Simulation summary

formula  symmetry  functional  remark  result
GaNH2  P3m1  r2SCAN+rVV10  -  unit cell volume (Z = 1) 40.69 Å³; volume per atom 10.17 Å³
Sc4W2Sn3C3  C2/c  r²SCAN  -  unit cell volume (48 atoms) 787.7 Å³
Hg3PbS2Se2  Cmm2  HSE06  doubtful: it relaxed to a cell whose proportions differ from the given one's by over 8%  unit cell volume 474.6 Å³; number of formula units Z 2; volume per atom 29.66 Å³
CdSn27O42  R3  rev-vdW-DF2  -  unit cell volume (hexagonal axes, Z = 3) 3612 Å³
ScWB4  Immm  PBE  -  unit cell volume 109.3 Å³; number of formula units Z 2
SnGe2SiO8  C2/m  MACE-MPA-0 (machine-learned potential)  -  unit cell volume 238.0 Å³; number of formula units Z 2; volume per atom 9.917 Å³
TiVCSi  P-3m1  rMS-RPBEl  -  unit cell volume (8 atoms) 96.91 Å³
Ti2TaAl2C2  R-3m  r²SCAN  -  unit cell volume (hexagonal axes) 287.9 Å³; number of formula units Z 3; volume per atom 13.71 Å³
zircon (ZrSiO4)  -  SCAN  -  unit cell volume 261.8 Å³; number of atoms in the cell 24
Y2InN  C2/m  SOGGA  -  unit cell volume (8 atoms) 162.9 Å³
Y2MgRhO6  R3  r²SCAN  -  unit cell volume (hexagonal axes) 352.8 Å³; number of formula units Z 3
Y6WS12  R-3  PBEsol  -  unit cell volume (hexagonal axes, Z = 3) 1275 Å³
Cu2HgSnS4  I-42m  vdW-DF3-opt1  -  unit cell volume (Z = 2) 338.4 Å³
ZrSiS  P4/nmm  WC  -  unit cell volume 99.70 Å³; number of atoms in the cell 6
Cd3Hg2Se2Te3  R3m  r²SCAN  -  unit cell volume (hexagonal axes) 983.5 Å³; number of atoms in the cell 30; volume per atom 32.78 Å³
orthorhombic Lu2W3O12  -  r²SCAN  -  unit cell volume (Z = 4) 1373 Å³